Q: What does PET-OMat-S (machine-learned potential) give for Co4Ga3Ru (#123)?
A: The cell volume V is 96.50 Å³, the number of atoms in the cell is 8 and the volume per atom is 12.06 Å³.

Q: What does GGA-PBEsol give for Ge3O8Si (#148)?
A: The cell volume V (hexagonal axes) is 299.7 Å³, the number of formula units Z is 3 and the volume per atom is 8.324 Å³.